Computed values

Calculations on a random alloy of Ni0.75Mg0.25WO4 (space group P2/c) with r2SCAN+U yield a ΔE_mix of 0.5 meV per atom, an enthalpic interaction parameter of 0.015 eV per shared site, a net magnetic spin moment μ_spin of 0.00 μB per atom, a crystal density of 7.66 g/cm³ and a volume expansion relative to Vegard's rule of 0.0 %.

Calculations on a-Te0.76As0.24 with r2SCAN+D3 (remark: a learned potential made the glass) yield a calculated energy gap excluding band tails of 0.884 eV.

With r2SCAN+rVV10 with HSE06 band edges, we obtain for P63/mmc MoTe2 (0001) on a P63/mmc LiO (0001) substrate a valence band offset E_v(MoTe2) − E_v(LiO) of 0.06 eV and a conduction band offset E_c(MoTe2) − E_c(LiO) of -3.09 eV.

With DFT (r2SCAN), we obtain for Y3CuS (space group Pnma) a ΔE_f of -0.96 eV/atom.

Calculations on NaAg7(P2O7)4 (space group #5) with DFT (r2SCAN) yield a magnetic moment per atom of 0.00 μB per atom.

Calculations on Al3PAs2 (space group #44) with DFT (r2SCAN) yield a cell length a of 3.967 angstrom, a b-axis length of 11.89 angstrom, a lattice parameter c of 5.604 angstrom, a crystal density of 3.288 g/cm³ and a mean NN distance of 2.401 angstrom.

With DFT (r2SCAN), we obtain for K3Ta(O2)4 (space group #121) an electric field gradient (EFG) V_zz at tantalum nuclei of -27.5 ×10²¹ V/m², a η_Q(Ta) of 0.00, an unsigned quadrupole coupling constant (QCC) of Ta of 2108 MHz and a highest ν_NQR(Ta) of 452 MHz.

Calculations on Rb3Ce2HfSe6 (space group C2/m) with r2SCAN+rVV10 yield an electric field gradient (EFG) V_zz at hafnium nuclei of -3.50 ×10²¹ V/m², a η_Q(Hf) of 0.21, an unsigned quadrupole coupling constant (QCC) of Hf of 286 MHz and a highest ν_NQR(Hf) of 60.9 MHz.

Calculations on BiSb3Te6 (space group C2/c) with GAM yield an average DOS within approximately ±0.4 eV of the Fermi level of 0.607 states/eV per atom.

With r2SCAN with HSE06 band edges, we obtain for the Al self-interstitial (Al_{i}) in GaAlN2 (space group #156) (in the growth that favours it most) (remark: further charges may be stable) a defect formation energy E^f for a mid-gap Fermi level of 6.68 eV.

Calculations on a film of P-3m1 Ti2O (01-11) on P63cm GdInO3 (11-20) with r2SCAN+rVV10 yield a shortest interatomic distance across the interface of 1.91 angstrom and an interface dipole Δ of 0.21 eV.

With DFT (r2SCAN), we obtain for Zr3Co8Pt (space group #160) a shear modulus of 59.8 GPa, an E-modulus of 161 GPa, a Poisson's ratio of 0.35, a crystal density of 9.59 g/cm³, a bulk modulus −V(∂P/∂V) of 176 GPa and a universal anisotropy index A^U of 0.13.

With DFT (r2SCAN), we obtain for Ba3SrMg2Te2O12 (space group R3m) a clamped-ion dielectric permittivity ε(∞) of 3.68, an ε_ion of 12.0, a refractive index of 1.92, a Δn of 0.001, a below-gap reflectance of 0.099 and an electronic polarizability α_e of 29.8 Å³ per formula unit.

With r2SCAN+U, we obtain for ZnNiFe4O8 (space group R3m) an effective hole mass parallel to the ab plane of 7.1 m_e and a hole effective mass along [001] of 1.9 m_e.

With DFT (r2SCAN), we obtain for La2C2Te (space group #15) a L* value of 61, a CIELAB a* of 9, a b* value of 17 and a CIE 1976 a,b chroma of 19.

Calculations on La2VAgN (space group #123) with r2SCAN + SOC yield a MAE of 0.25 meV per magnetic atom, an anisotropy field B_a of 3.8 T, a κ (magnetic hardness) of 2.79, a BH_max limit of 12 kJ/m³ and a spin-only magnetisation of 0.24 T.